First-principles data

| Crystal | Space group | Theory | Result |
|---|---|---|---|
| Sn4HfS4Se6 | P3m1 | r2SCAN+D3(BJ) | conduction-band effective mass 0.45 m0 |
| Ni7Co | P-6m2 | r2SCAN+SOC | orbital moment per Co atom (M ∥ c) 0.080 μ_B; m_orb(Co) for M ∥ a 0.078 μ_B |